Computed values

r2SCAN+rVV10 run on orthorhombic MgCaBaP2 (No. 36), evaluated at temperature T = 300 K finished: lattice thermal conductivity (a) = 3.9 W/(m K), lattice thermal conductivity (b) = 2.2 W/(m K), lattice thermal conductivity (c) = 2.7 W/(m K)
r2SCAN run on trigonal calcium tantalum aluminum silicate (No. 150), evaluated at temperature T = 300 K finished: lattice thermal conductivity (a) = 1.6 W/(m K), lattice thermal conductivity (b) = 1.6 W/(m K), lattice thermal conductivity (c) = 2.0 W/(m K)
r2SCAN+U run on CaVO2 (R-3m), at 600 K finished: lattice thermal conductivity = 14 W/(m K), isotopically pure lattice thermal conductivity = 14 W/(m K), lattice thermal conductivity in 100 nm grains = 10 W/(m K), lattice thermal diffusivity = 4.1 mm²/s, isochoric heat capacity = 3.37 MJ/(m³ K), heat capacity weighted anharmonic linewidth percent of frequency = 1.8
r2SCAN run on monoclinic CdGeAsP (No. 9), evaluated at temperature T = 300 K finished: lattice thermal conductivity = 8.5 W/(m K), isotopically pure lattice thermal conductivity = 8.6 W/(m K), lattice thermal conductivity in 100 nm grains = 3.2 W/(m K), lattice thermal diffusivity = 5.3 mm²/s, isochoric heat capacity = 1.60 MJ/(m³ K), heat capacity weighted anharmonic linewidth percent of frequency = 0.99
r2SCAN run on monoclinic AlGaS3 (No. 9), evaluated at temperature T = 300 K finished: lattice thermal conductivity (a) = 8.4 W/(m K), lattice thermal conductivity (b) = 6.6 W/(m K), lattice thermal conductivity (c) = 11 W/(m K)
r2SCAN+U run on CoPtF6 (R-3), at 300 K finished: lattice thermal conductivity = 9.3 W/(m K), isotopically pure lattice thermal conductivity = 9.3 W/(m K), lattice thermal conductivity in 100 nm grains = 6.4 W/(m K), lattice thermal diffusivity = 3.4 mm²/s, isochoric heat capacity = 2.75 MJ/(m³ K), heat capacity weighted anharmonic linewidth percent of frequency = 2.4
r2SCAN+rVV10 run on PdSiSeS2 (C2/m), at 600 K finished: lattice thermal conductivity (a) = 0.73 W/(m K), lattice thermal conductivity (b) = 16 W/(m K), lattice thermal conductivity (c) = 0.77 W/(m K)
r2SCAN+rVV10 run on orthorhombic tungsten(IV) telluride, evaluated at temperature T = 300 K finished: lattice thermal conductivity = 9.3 W/(m K), isotopically pure lattice thermal conductivity = 9.5 W/(m K), lattice thermal conductivity in 100 nm grains = 5.0 W/(m K), lattice thermal diffusivity = 6.1 mm²/s, isochoric heat capacity = 1.51 MJ/(m³ K), heat capacity weighted anharmonic linewidth percent of frequency = 0.64
r2SCAN run on orthorhombic SnHgCu2Se2S2 (No. 42), evaluated at temperature T = 300 K finished: lattice thermal conductivity = 1.6 W/(m K), isotopically pure lattice thermal conductivity = 1.6 W/(m K), lattice thermal conductivity in 100 nm grains = 0.98 W/(m K), lattice thermal diffusivity = 0.91 mm²/s, isochoric heat capacity = 1.70 MJ/(m³ K), heat capacity weighted anharmonic linewidth percent of frequency = 4.5
r2SCAN+U+rVV10 run on hexagonal nickel(IV) oxide (No. 186), evaluated at temperature T = 300 K finished: lattice thermal conductivity (a) = 410 W/(m K), lattice thermal conductivity (b) = 410 W/(m K), lattice thermal conductivity (c) = 3.5 W/(m K)
r2SCAN+rVV10 run on AlSiS (R-3m), at 300 K finished: lattice thermal conductivity = 29 W/(m K), isotopically pure lattice thermal conductivity = 30 W/(m K), lattice thermal conductivity in 100 nm grains = 15 W/(m K), lattice thermal diffusivity = 18 mm²/s, isochoric heat capacity = 1.60 MJ/(m³ K), heat capacity weighted anharmonic linewidth percent of frequency = 0.52
r2SCAN run on rhombohedral BiBa3NaO6 (No. 167), evaluated at temperature T = 300 K finished: lattice thermal conductivity (a) = 3.1 W/(m K), lattice thermal conductivity (b) = 3.1 W/(m K), lattice thermal conductivity (c) = 3.4 W/(m K)
r2SCAN run on monoclinic ThB4O8 (No. 15), evaluated at temperature T = 300 K finished: lattice thermal conductivity = 11 W/(m K), isotopically pure lattice thermal conductivity = 11 W/(m K), lattice thermal conductivity in 100 nm grains = 7.0 W/(m K), lattice thermal diffusivity = 4.3 mm²/s, isochoric heat capacity = 2.50 MJ/(m³ K), heat capacity weighted anharmonic linewidth percent of frequency = 0.80
r2SCAN+U run on NiAlCrO4 (P4122), at 300 K finished: lattice thermal conductivity = 44 W/(m K), isotopically pure lattice thermal conductivity = 45 W/(m K), lattice thermal conductivity in 100 nm grains = 15 W/(m K), lattice thermal diffusivity = 15 mm²/s, isochoric heat capacity = 2.99 MJ/(m³ K), heat capacity weighted anharmonic linewidth percent of frequency = 0.52
r2SCAN+rVV10 run on rhombohedral ZrCeBa3S6 (No. 167), evaluated at temperature T = 600 K finished: lattice thermal conductivity = 1.0 W/(m K), isotopically pure lattice thermal conductivity = 1.0 W/(m K), lattice thermal conductivity in 100 nm grains = 0.85 W/(m K), lattice thermal diffusivity = 0.68 mm²/s, isochoric heat capacity = 1.51 MJ/(m³ K), heat capacity weighted anharmonic linewidth percent of frequency = 4.3
r2SCAN run on tetragonal BeHgSe2 (No. 122), evaluated at temperature T = 300 K finished: lattice thermal conductivity = 1.5 W/(m K), isotopically pure lattice thermal conductivity = 1.5 W/(m K), lattice thermal conductivity in 100 nm grains = 0.91 W/(m K), lattice thermal diffusivity = 0.90 mm²/s, isochoric heat capacity = 1.66 MJ/(m³ K), heat capacity weighted anharmonic linewidth percent of frequency = 3.2
r2SCAN+U run on orthorhombic Al2FeTeO8 (No. 65), evaluated at temperature T = 600 K finished: lattice thermal conductivity (a) = 17 W/(m K), lattice thermal conductivity (b) = 10 W/(m K), lattice thermal conductivity (c) = 22 W/(m K)
r2SCAN run on tetragonal Mn2Sr2OSe2F2 (No. 139), evaluated at temperature T = 300 K finished: lattice thermal conductivity = 1.7 W/(m K), isotopically pure lattice thermal conductivity = 1.7 W/(m K), lattice thermal conductivity in 100 nm grains = 1.5 W/(m K), lattice thermal diffusivity = 0.80 mm²/s, isochoric heat capacity = 2.13 MJ/(m³ K), heat capacity weighted anharmonic linewidth percent of frequency = 6.1
r2SCAN run on trigonal Nb4Sr5O15 (No. 165), evaluated at temperature T = 300 K finished: lattice thermal conductivity (a) = 2.0 W/(m K), lattice thermal conductivity (b) = 2.0 W/(m K), lattice thermal conductivity (c) = 2.2 W/(m K)
r2SCAN run on MnAl2Se2S2 (C2), at 600 K finished: lattice thermal conductivity (a) = 3.3 W/(m K), lattice thermal conductivity (b) = 4.2 W/(m K), lattice thermal conductivity (c) = 3.4 W/(m K)
r2SCAN run on cubic ordered GaAs0.875P0.125 (No. 216), evaluated at temperature T = 600 K finished: lattice thermal conductivity = 16 W/(m K), isotopically pure lattice thermal conductivity = 16 W/(m K), lattice thermal conductivity in 100 nm grains = 7.4 W/(m K), lattice thermal diffusivity = 8.7 mm²/s, isochoric heat capacity = 1.81 MJ/(m³ K), heat capacity weighted anharmonic linewidth percent of frequency = 1.3
r2SCAN run on tetragonal AlGaCu2Se4 (No. 121), evaluated at temperature T = 600 K finished: lattice thermal conductivity = 3.1 W/(m K), isotopically pure lattice thermal conductivity = 3.1 W/(m K), lattice thermal conductivity in 100 nm grains = 1.8 W/(m K), lattice thermal diffusivity = 1.7 mm²/s, isochoric heat capacity = 1.88 MJ/(m³ K), heat capacity weighted anharmonic linewidth percent of frequency = 4.4
r2SCAN+rVV10 run on tetragonal InCuGeSe4 (No. 82), evaluated at temperature T = 300 K finished: lattice thermal conductivity = 4.7 W/(m K), isotopically pure lattice thermal conductivity = 4.8 W/(m K), lattice thermal conductivity in 100 nm grains = 2.5 W/(m K), lattice thermal diffusivity = 3.0 mm²/s, isochoric heat capacity = 1.57 MJ/(m³ K), heat capacity weighted anharmonic linewidth percent of frequency = 1.4
r2SCAN run on trigonal Th2N2S (No. 164), evaluated at temperature T = 600 K finished: lattice thermal conductivity (a) = 9.4 W/(m K), lattice thermal conductivity (b) = 9.4 W/(m K), lattice thermal conductivity (c) = 4.8 W/(m K)
r2SCAN+U run on orthorhombic nickel(II) selenate (No. 63), evaluated at temperature T = 300 K finished: lattice thermal conductivity = 11 W/(m K), isotopically pure lattice thermal conductivity = 11 W/(m K), lattice thermal conductivity in 100 nm grains = 7.1 W/(m K), lattice thermal diffusivity = 4.2 mm²/s, isochoric heat capacity = 2.57 MJ/(m³ K), heat capacity weighted anharmonic linewidth percent of frequency = 1.6
r2SCAN+rVV10 run on Ca4As2Se (Fd-3m), at 600 K finished: lattice thermal conductivity = 2.1 W/(m K), isotopically pure lattice thermal conductivity = 2.1 W/(m K), lattice thermal conductivity in 100 nm grains = 1.6 W/(m K), lattice thermal diffusivity = 1.7 mm²/s, isochoric heat capacity = 1.26 MJ/(m³ K), heat capacity weighted anharmonic linewidth percent of frequency = 2.5
r2SCAN+rVV10 run on CaFe2O4-type Dy2BaS4, evaluated at temperature T = 300 K finished: lattice thermal conductivity = 3.6 W/(m K), isotopically pure lattice thermal conductivity = 3.7 W/(m K), lattice thermal conductivity in 100 nm grains = 2.3 W/(m K), lattice thermal diffusivity = 2.4 mm²/s, isochoric heat capacity = 1.53 MJ/(m³ K), heat capacity weighted anharmonic linewidth percent of frequency = 1.7
r2SCAN run on orthorhombic WNbBa2N5 (No. 36), evaluated at temperature T = 300 K finished: lattice thermal conductivity = 3.5 W/(m K), isotopically pure lattice thermal conductivity = 3.5 W/(m K), lattice thermal conductivity in 100 nm grains = 2.7 W/(m K), lattice thermal diffusivity = 1.8 mm²/s, isochoric heat capacity = 1.91 MJ/(m³ K), heat capacity weighted anharmonic linewidth percent of frequency = 2.3
r2SCAN+U run on monoclinic RuNiLaSrO6 (No. 7), evaluated at temperature T = 600 K finished: lattice thermal conductivity = 2.2 W/(m K), isotopically pure lattice thermal conductivity = 2.2 W/(m K), lattice thermal conductivity in 100 nm grains = 1.8 W/(m K), lattice thermal diffusivity = 0.68 mm²/s, isochoric heat capacity = 3.20 MJ/(m³ K), heat capacity weighted anharmonic linewidth percent of frequency = 5.4
r2SCAN run on Aurivillius-phase strontium bismuth tantalum oxide (No. 36), evaluated at temperature T = 300 K finished: lattice thermal conductivity (a) = 0.88 W/(m K), lattice thermal conductivity (b) = 2.1 W/(m K), lattice thermal conductivity (c) = 2.1 W/(m K)
r2SCAN+U run on tetragonal FeScAs2O8 (No. 119), evaluated at temperature T = 600 K finished: lattice thermal conductivity (a) = 2.1 W/(m K), lattice thermal conductivity (b) = 2.1 W/(m K), lattice thermal conductivity (c) = 2.3 W/(m K)
r2SCAN run on cubic IrZnBa2O6 (No. 225), evaluated at temperature T = 300 K finished: lattice thermal conductivity = 4.3 W/(m K), isotopically pure lattice thermal conductivity = 4.3 W/(m K), lattice thermal conductivity in 100 nm grains = 3.4 W/(m K), lattice thermal diffusivity = 1.7 mm²/s, isochoric heat capacity = 2.60 MJ/(m³ K), heat capacity weighted anharmonic linewidth percent of frequency = 2.3